Computed values

rhombohedral Bi in R-3m; r2SCAN+rVV10; mean linear thermal expansion at 300 K in the full quasi-harmonic approximation by r2SCAN: 14.3 10⁻⁶/K; share of the positive part of the expansion at 300 K that modes with a negative Grüneisen parameter cancel, by r2SCAN: 5 %; adiabatic warming under pressure at 300 K by r2SCAN with dispersion forces: 9.64 K/GPa [measured: linear thermal expansion coefficient 12.7 10⁻⁶/K (polycrystal, 293 to 544 K, cast)]